* europium palladium germanide (EuPdGe2) [No. 71]: PBE+U (remark: another spin order may be lower) net magnetic moment per formula unit 7.09 μB
* Be7Cu16Ge8SrTe32 [No. 81]: HSEsol total magnetic moment 0.00 μB/formula unit
* BO3Y [No. 8]: DFT (r2SCAN) magnetic moment 0.00 μB/formula unit
* BeO7Si2Sn2 [No. 113]: DFT (r2SCAN) magnetic moment 0.00 μB per formula unit
* sodium copper oxide (NaCuO) [No. 139]: DFT (r2SCAN) magnetic moment 0.00 μB/formula unit
* Eu-Pd-Ga compound EuPd2Ga [No. 63]: DFT (r2SCAN) (remark: the magnetic order is undecided) net moment per formula unit 6.99 μB
* La5Sn2Bi2 [Cmce]: DFT (r2SCAN) magnetic moment per formula unit 0.91 μB
* NbO4Si [No. 141]: DFT (r2SCAN) magnetic moment 0.00 μB per formula unit
* FHfO2Tl [No. 62]: r2SCAN+rVV10 total magnetic moment per formula unit 0.00 μB
* barium magnesium fluoride (Ba2MgF6) [No. 225]: r2SCAN+rVV10 total magnetic moment 0.00 μB/formula unit
* manganese chromium oxide (MnCrO5) [No. 15]: r2SCAN+U magnetic moment per formula unit 3.00 μB
* H6I8N2P4 [No. 1]: r2SCAN+D4 total spin moment 0.00 μB per formula unit
* AsCuS3Sr4 [No. 194]: DFT (r2SCAN) magnetic moment 0.00 μB/formula unit
* M′-O4SmTa: DFT (r2SCAN) (remark: 4f moments left out) total spin moment 0.00 μB per formula unit
* Ba2MnNbO6 [Fm-3m]: TM (remark: not the ground state) net magnetic moment per formula unit 4.0 μB
* lead sulfide (Pb2S3) [No. 62]: r2SCAN+rVV10 magnetic moment per formula unit 0.00 μB